crystal  symmetry  system  functional  remark  result
Mn2AgCsCl6  C2/c  -  r2SCAN+U+rVV10  -  E_form -1.55 eV/atom
C10H11FeN4O3S  P-1  -  r2SCAN+rVV10  -  average partial charge on iron by Bader partitioning 1.24 e; average partial charge on carbon by Bader partitioning 0.25 e; average partial charge on oxygen by Bader partitioning -0.70 e; average partial charge on nitrogen by Bader partitioning -0.65 e; average partial charge on hydrogen by Bader partitioning 0.11 e; average partial charge on sulfur by Bader partitioning -0.17 e
trigonal Si3N4(10-10) on a rhombohedral BaTiO3(11-20) substrate  -  -  r2SCAN+rVV10  -  W_sep 2.77 J m⁻²; shortest nearest-neighbour distance across the interface 1.68 Å; potential step due to the interface dipole 3.52 eV
Zn5Pd4Sc  P4/mmm  -  r2SCAN  -  average atomic basin volume of scandium from Bader analysis 12.2 Å^3; average atomic basin volume of palladium from Bader analysis 17.1 Å^3; average atomic basin volume of zinc from Bader analysis 13.4 Å^3
YbPtSb  F-43m  -  r2SCAN  -  magnitude of the Yb spin magnetic moment with spin-orbit coupling 0.41 μ_B
RuCuSr2O6  C2/m  -  r2SCAN  -  electron effective mass mn* (density of states) 9.0 m_e; conduction-band effective DOS at room temperature 6.8e+20 per cm³; energy of the next same-spin conduction band above the lowest conduction band 0.10 eV; mh* 2.7 m_e; mdh* 7.3 m_e; effective density of states in the valence band at room temperature 4.9e+20 per cm³
TbHI2  R3m  -  r2SCAN+rVV10  -  average partial charge on terbium by Bader partitioning 1.84 e; average partial charge on hydrogen by Bader partitioning -0.63 e; average partial charge on iodine by Bader partitioning -0.60 e
ZnAg2SiTe4  I-4  temperature: 300  derived from AMSET without the carriers' screening of phonons (r2SCAN's bands fitted to HSE06's, with spin-orbit coupling), and from the phonons' Boltzmann equation (r2SCAN)  -  dimensionless figure of merit at 600 K, optimized over hole concentration, with the phonon thermal conductivity scaled from 300 K 0.93
PtTl2Br2Cl2  Pmm2  -  r2SCAN+rVV10 shifted to the HSE06 gap  -  static index of refraction (electronic only) 2.06; optical permittivity ε_opt 4.25; refractive index at 589 nm 2.13; long-wavelength birefringence 0.119; Δn at 589 nm 0.131; threshold energy for direct absorption of 1 per micrometer 4.27 eV
In3AlPSb3  Pmm2  neutral P interstitial, 32-atom cell  r2SCAN  -  maximum host-atom displacement Δr_max 1.254 Å
Zn5Cu5Hf2  Pmmm  -  r2SCAN  -  reflectivity at 450 nm 45 %; reflectivity at 550 nm 58 %; reflectivity at 633 nm 64 %; reflectivity at 650 nm 65 %
Na2BaSrB2O6  Cm  +1% biaxial strain in the (100) plane  PBEsol  doubtful  reciprocal of the direction-averaged inverse hole effective mass 2.426 m_e